[GGA-PBEsol] SnCuSi2O6 in C2/c: unit cell volume = 511.1 Å³, number of formula units Z = 4, volume per atom = 12.78 Å³
[r²SCAN] Ba2In2O5 in C2/m: unit cell volume = 309.4 Å³, number of atoms in the cell = 18, volume per atom = 17.19 Å³
[r²SCAN] TiS in P-6m2: unit cell volume = 29.66 Å³, number of formula units Z = 1, volume per atom = 14.83 Å³
[PET-OMat-S (machine-learned potential)] Ga3In2PAs4 in R3m: unit cell volume (hexagonal axes) = 766.4 Å³, number of formula units Z = 3
[r²SCAN] UB6O12 in P21/c: unit cell volume = 1366 Å³, number of atoms in the cell = 76
[GGA-PBEsol] Zr3N2O3 in Cmc21: unit cell volume = 453.8 Å³, number of atoms in the cell = 32
[GGA-PBEsol] Ta2W2Re in I4mm: unit cell volume (10 atoms) = 161.4 Å³, volume per atom = 16.14 Å³
[PET-MAD-S 1.6+D3(BJ) (machine-learned potential)] MgBe2F6 in P-31m: unit cell volume (9 atoms) = 74.98 Å³
[MACE-MPA-0 (machine-learned potential)] Zr2BiSb3 in Fmm2: unit cell volume (24 atoms) = 604.6 Å³
[GGA-PBEsol] ordered Ta0.75Nb0.25C in Pm-3m: unit cell volume = 87.65 Å³, number of atoms in the cell = 8, volume per atom = 10.96 Å³
[r2SCAN+rVV10] LuPtSn in F-43m: unit cell volume = 274.2 Å³, number of atoms in the cell = 12
[r2SCAN+U] BiFeO3 in C2/c: unit cell volume = 497.2 Å³, number of formula units Z = 8
[r2SCAN+rVV10+SOC] Rb3NbSe2Te2 in Fmm2: unit cell volume (Z = 4) = 1243 Å³
[r²SCAN] L21 Fe2CrAl: unit cell volume = 192.8 Å³, number of atoms in the cell = 16
[vdW-DF2] α-quartz SiO2: unit cell volume = 118.2 Å³, number of formula units Z = 3
[LDA] InGaS3 in P21/m: unit cell volume (10 atoms) = 222.6 Å³, volume per atom = 22.26 Å³